Computed values

Within HSE06, Sc₂Zr₃Co₂ in No. 12 (P = 6 GPa) is found to have a cell volume per atom of 18.5 Å3/atom.
ZrAl₄C₄ in No. 164 was studied in r2SCAN, where its cell volume per atom equals 11.8 Å3/atom.